Simulation summary

CaAgSnTe$_{3}$ (No. 11) | r²SCAN+rVV10 | orbital-resolved DOS at E$_{F}$ for Ag 4d (eV⁻¹ per Ag atom) 0.088 | orbital-resolved DOS at E$_{F}$ for Ca 3d (eV⁻¹ per Ca atom) 0.17 | orbital-resolved DOS at E$_{F}$ for Sn 5s (eV⁻¹ per Sn atom) 0.43 | orbital-resolved DOS at E$_{F}$ for Sn 5p (eV⁻¹ per Sn atom) 0.061 | orbital-resolved DOS at E$_{F}$ for Te 5s (eV⁻¹ per Te atom) 0.009 | orbital-resolved DOS at E$_{F}$ for Te 5p (eV⁻¹ per Te atom) 0.58
Ca$_{2}$MgZn$_{4}$Al$_{3}$ (No. 115) | DFT (r2SCAN) | orbital-resolved DOS at E$_{F}$ for Ca 3d (eV⁻¹ per Ca atom) 0.49 | orbital-resolved DOS at E$_{F}$ for Zn 3d (eV⁻¹ per Zn atom) 0.012 | orbital-resolved DOS at E$_{F}$ for Al 3p (eV⁻¹ per Al atom) 0.61
Nb$_{2}$RuB$_{2}$ (No. 71) | DFT (r2SCAN) | orbital-resolved DOS at E$_{F}$ for Nb 4d (eV⁻¹ per Nb atom) 0.66 | orbital-resolved DOS at E$_{F}$ for Ru 4d (eV⁻¹ per Ru atom) 0.75 | orbital-resolved DOS at E$_{F}$ for B 2p (eV⁻¹ per B atom) 0.12
LaCoRhGe2 (I-4m2) | DFT (r2SCAN) | orbital-resolved DOS at E$_{F}$ for La 5d (eV⁻¹ per La atom) 0.74 | orbital-resolved DOS at E$_{F}$ for La 4f (eV⁻¹ per La atom) 0.074 | orbital-resolved DOS at E$_{F}$ for Co 3d (eV⁻¹ per Co atom) 0.67 | orbital-resolved DOS at E$_{F}$ for Rh 4d (eV⁻¹ per Rh atom) 0.50 | orbital-resolved DOS at E$_{F}$ for Ge 4s (eV⁻¹ per Ge atom) 0.030 | orbital-resolved DOS at E$_{F}$ for Ge 4p (eV⁻¹ per Ge atom) 0.31
SrAgIn$_{6}$ (No. 123) | DFT (r2SCAN) | orbital-resolved DOS at E$_{F}$ for Sr 4d (eV⁻¹ per Sr atom) 0.25 | orbital-resolved DOS at E$_{F}$ for Ag 4d (eV⁻¹ per Ag atom) 0.027 | orbital-resolved DOS at E$_{F}$ for In 5s (eV⁻¹ per In atom) 0.061 | orbital-resolved DOS at E$_{F}$ for In 5p (eV⁻¹ per In atom) 0.22
SmNiGe (No. 62) | DFT (r2SCAN) | orbital-resolved DOS at E$_{F}$ for Sm 5d (eV⁻¹ per Sm atom) 0.61 | orbital-resolved DOS at E$_{F}$ for Ni 3d (eV⁻¹ per Ni atom) 0.83 | orbital-resolved DOS at E$_{F}$ for Ge 4s (eV⁻¹ per Ge atom) 0.025 | orbital-resolved DOS at E$_{F}$ for Ge 4p (eV⁻¹ per Ge atom) 0.57
MnNi$_{4}$ (No. 87) | DFT (r2SCAN) | orbital-resolved DOS at E$_{F}$ for Mn 3d (eV⁻¹ per Mn atom) 0.25 | orbital-resolved DOS at E$_{F}$ for Ni 3d (eV⁻¹ per Ni atom) 0.75
Au$_{5}$In$_{2}$Ga (No. 1) | DFT (r2SCAN) | orbital-resolved DOS at E$_{F}$ for Au 5d (eV⁻¹ per Au atom) 0.086 | orbital-resolved DOS at E$_{F}$ for In 5s (eV⁻¹ per In atom) 0.15 | orbital-resolved DOS at E$_{F}$ for In 5p (eV⁻¹ per In atom) 0.36 | orbital-resolved DOS at E$_{F}$ for Ga 4s (eV⁻¹ per Ga atom) 0.13 | orbital-resolved DOS at E$_{F}$ for Ga 4p (eV⁻¹ per Ga atom) 0.35
rock-salt VC | DFT (r2SCAN) | orbital-resolved DOS at E$_{F}$ for V 3d (eV⁻¹ per V atom) 0.92 | orbital-resolved DOS at E$_{F}$ for C 2p (eV⁻¹ per C atom) 0.13
DyCd (Pm-3m) | DFT (r2SCAN) | orbital-resolved DOS at E$_{F}$ for Dy 5d (eV⁻¹ per Dy atom) 1.48 | orbital-resolved DOS at E$_{F}$ for Cd 4d (eV⁻¹ per Cd atom) 0.027
PuRu$_{3}$B$_{2}$ (No. 191) | DFT (r2SCAN) | orbital-resolved DOS at E$_{F}$ for Pu 6d (eV⁻¹ per Pu atom) 0.29 | orbital-resolved DOS at E$_{F}$ for Pu 5f (eV⁻¹ per Pu atom) 2.04 | orbital-resolved DOS at E$_{F}$ for Ru 4d (eV⁻¹ per Ru atom) 0.86 | orbital-resolved DOS at E$_{F}$ for B 2p (eV⁻¹ per B atom) 0.13
Np$_{2}$Tc$_{3}$Ge$_{4}$ (No. 14) | DFT (r2SCAN) | orbital-resolved DOS at E$_{F}$ for Np 6d (eV⁻¹ per Np atom) 0.29 | orbital-resolved DOS at E$_{F}$ for Np 5f (eV⁻¹ per Np atom) 0.70 | orbital-resolved DOS at E$_{F}$ for Tc 4d (eV⁻¹ per Tc atom) 0.78 | orbital-resolved DOS at E$_{F}$ for Ge 4s (eV⁻¹ per Ge atom) 0.013 | orbital-resolved DOS at E$_{F}$ for Ge 4p (eV⁻¹ per Ge atom) 0.15
Tl3VSb3Se8 (R-3m) | r²SCAN+rVV10 | orbital-resolved DOS at E$_{F}$ for Tl 6s (eV⁻¹ per Tl atom) 0.029 | orbital-resolved DOS at E$_{F}$ for Tl 6p (eV⁻¹ per Tl atom) 0.055 | orbital-resolved DOS at E$_{F}$ for V 3d (eV⁻¹ per V atom) 0.97 | orbital-resolved DOS at E$_{F}$ for Sb 5s (eV⁻¹ per Sb atom) 0.11 | orbital-resolved DOS at E$_{F}$ for Sb 5p (eV⁻¹ per Sb atom) 0.035 | orbital-resolved DOS at E$_{F}$ for Se 4p (eV⁻¹ per Se atom) 0.19
K$_{6}$InO$_{4}$ (No. 186) | DFT (r2SCAN) | orbital-resolved DOS at E$_{F}$ for In 5s (eV⁻¹ per In atom) 0.018 | orbital-resolved DOS at E$_{F}$ for In 5p (eV⁻¹ per In atom) 0.002 | orbital-resolved DOS at E$_{F}$ for O 2p (eV⁻¹ per O atom) 0.021
Ca$_{4}$BiAsN (No. 63) | r²SCAN+rVV10 | orbital-resolved DOS at E$_{F}$ for Ca 3d (eV⁻¹ per Ca atom) 0.15 | orbital-resolved DOS at E$_{F}$ for Bi 6s (eV⁻¹ per Bi atom) 0.005 | orbital-resolved DOS at E$_{F}$ for Bi 6p (eV⁻¹ per Bi atom) 0.96 | orbital-resolved DOS at E$_{F}$ for As 4s (eV⁻¹ per As atom) 0.004 | orbital-resolved DOS at E$_{F}$ for As 4p (eV⁻¹ per As atom) 0.79 | orbital-resolved DOS at E$_{F}$ for N 2p (eV⁻¹ per N atom) 0.57
TaRuP (No. 62) | DFT (r2SCAN) | orbital-resolved DOS at E$_{F}$ for Ta 5d (eV⁻¹ per Ta atom) 0.29 | orbital-resolved DOS at E$_{F}$ for Ru 4d (eV⁻¹ per Ru atom) 0.23 | orbital-resolved DOS at E$_{F}$ for P 3p (eV⁻¹ per P atom) 0.031
Sc$_{4}$Sb$_{2}$AsSe (No. 10) | DFT (r2SCAN) | orbital-resolved DOS at E$_{F}$ for Sc 3d (eV⁻¹ per Sc atom) 0.46 | orbital-resolved DOS at E$_{F}$ for Sb 5s (eV⁻¹ per Sb atom) 0.002 | orbital-resolved DOS at E$_{F}$ for Sb 5p (eV⁻¹ per Sb atom) 0.081 | orbital-resolved DOS at E$_{F}$ for As 4s (eV⁻¹ per As atom) 0.002 | orbital-resolved DOS at E$_{F}$ for As 4p (eV⁻¹ per As atom) 0.052 | orbital-resolved DOS at E$_{F}$ for Se 4p (eV⁻¹ per Se atom) 0.042
Cu$_{2}$Zn$_{3}$ (No. 43) | DFT (r2SCAN) | orbital-resolved DOS at E$_{F}$ for Cu 3d (eV⁻¹ per Cu atom) 0.063 | orbital-resolved DOS at E$_{F}$ for Zn 3d (eV⁻¹ per Zn atom) 0.006
Mg2GaAl (P21/m) | DFT (r2SCAN) | orbital-resolved DOS at E$_{F}$ for Ga 4s (eV⁻¹ per Ga atom) 0.032 | orbital-resolved DOS at E$_{F}$ for Ga 4p (eV⁻¹ per Ga atom) 0.43 | orbital-resolved DOS at E$_{F}$ for Al 3p (eV⁻¹ per Al atom) 0.45
Sc$_{2}$CrIr$_{5}$B$_{2}$ (No. 127) | DFT (r2SCAN) | orbital-resolved DOS at E$_{F}$ for Sc 3d (eV⁻¹ per Sc atom) 0.059 | orbital-resolved DOS at E$_{F}$ for Cr 3d (eV⁻¹ per Cr atom) 0.31 | orbital-resolved DOS at E$_{F}$ for Ir 5d (eV⁻¹ per Ir atom) 0.22 | orbital-resolved DOS at E$_{F}$ for B 2p (eV⁻¹ per B atom) 0.056
SbTe$_{3}$ (No. 47) | r²SCAN+rVV10 | orbital-resolved DOS at E$_{F}$ for Sb 5s (eV⁻¹ per Sb atom) 0.061 | orbital-resolved DOS at E$_{F}$ for Sb 5p (eV⁻¹ per Sb atom) 0.35 | orbital-resolved DOS at E$_{F}$ for Te 5s (eV⁻¹ per Te atom) 0.031 | orbital-resolved DOS at E$_{F}$ for Te 5p (eV⁻¹ per Te atom) 0.56
Ca$_{4}$Ni$_{3}$Cu (No. 25) | DFT (r2SCAN) | orbital-resolved DOS at E$_{F}$ for Ca 3d (eV⁻¹ per Ca atom) 0.26 | orbital-resolved DOS at E$_{F}$ for Ni 3d (eV⁻¹ per Ni atom) 0.57 | orbital-resolved DOS at E$_{F}$ for Cu 3d (eV⁻¹ per Cu atom) 0.067
Hf$_{3}$CoB$_{7}$ (No. 63) | DFT (r2SCAN) | orbital-resolved DOS at E$_{F}$ for Hf 5d (eV⁻¹ per Hf atom) 0.37 | orbital-resolved DOS at E$_{F}$ for Co 3d (eV⁻¹ per Co atom) 0.97 | orbital-resolved DOS at E$_{F}$ for B 2p (eV⁻¹ per B atom) 0.10
CaCo4B4 (P42/n) | DFT (r2SCAN) | orbital-resolved DOS at E$_{F}$ for Ca 3d (eV⁻¹ per Ca atom) 0.11 | orbital-resolved DOS at E$_{F}$ for Co 3d (eV⁻¹ per Co atom) 0.54 | orbital-resolved DOS at E$_{F}$ for B 2p (eV⁻¹ per B atom) 0.087
MgZnAl (Imma) | DFT (r2SCAN) | orbital-resolved DOS at E$_{F}$ for Zn 3d (eV⁻¹ per Zn atom) 0.013 | orbital-resolved DOS at E$_{F}$ for Al 3p (eV⁻¹ per Al atom) 0.34
Li3Ag2Ge3 (Pn-3m) | DFT (r2SCAN) | orbital-resolved DOS at E$_{F}$ for Ag 4d (eV⁻¹ per Ag atom) 0.066 | orbital-resolved DOS at E$_{F}$ for Ge 4s (eV⁻¹ per Ge atom) 0.035 | orbital-resolved DOS at E$_{F}$ for Ge 4p (eV⁻¹ per Ge atom) 0.29
Mg$_{2}$Cu$_{2}$Al (No. 71) | DFT (r2SCAN) | orbital-resolved DOS at E$_{F}$ for Cu 3d (eV⁻¹ per Cu atom) 0.072 | orbital-resolved DOS at E$_{F}$ for Al 3p (eV⁻¹ per Al atom) 0.49
CrFeRh$_{6}$ (No. 123) | DFT (r2SCAN) | orbital-resolved DOS at E$_{F}$ for Cr 3d (eV⁻¹ per Cr atom) 0.88 | orbital-resolved DOS at E$_{F}$ for Fe 3d (eV⁻¹ per Fe atom) 0.54 | orbital-resolved DOS at E$_{F}$ for Rh 4d (eV⁻¹ per Rh atom) 0.74
Y$_{6}$SiP$_{2}$Se$_{3}$ (No. 12) | DFT (r2SCAN) | orbital-resolved DOS at E$_{F}$ for Y 4d (eV⁻¹ per Y atom) 0.48 | orbital-resolved DOS at E$_{F}$ for Si 3p (eV⁻¹ per Si atom) 0.12 | orbital-resolved DOS at E$_{F}$ for P 3p (eV⁻¹ per P atom) 0.062 | orbital-resolved DOS at E$_{F}$ for Se 4p (eV⁻¹ per Se atom) 0.070
LaZnSn$_{2}$ (No. 129) | DFT (r2SCAN) | orbital-resolved DOS at E$_{F}$ for La 5d (eV⁻¹ per La atom) 0.57 | orbital-resolved DOS at E$_{F}$ for La 4f (eV⁻¹ per La atom) 0.095 | orbital-resolved DOS at E$_{F}$ for Zn 3d (eV⁻¹ per Zn atom) 0.008 | orbital-resolved DOS at E$_{F}$ for Sn 5s (eV⁻¹ per Sn atom) 0.031 | orbital-resolved DOS at E$_{F}$ for Sn 5p (eV⁻¹ per Sn atom) 0.41
KBaHg$_{6}$ (No. 187) | DFT (r2SCAN) | orbital-resolved DOS at E$_{F}$ for Ba 5d (eV⁻¹ per Ba atom) 1.01 | orbital-resolved DOS at E$_{F}$ for Hg 5d (eV⁻¹ per Hg atom) 0.006
MgIr$_{6}$Si$_{4}$ (No. 187) | DFT (r2SCAN) | orbital-resolved DOS at E$_{F}$ for Ir 5d (eV⁻¹ per Ir atom) 0.35 | orbital-resolved DOS at E$_{F}$ for Si 3p (eV⁻¹ per Si atom) 0.12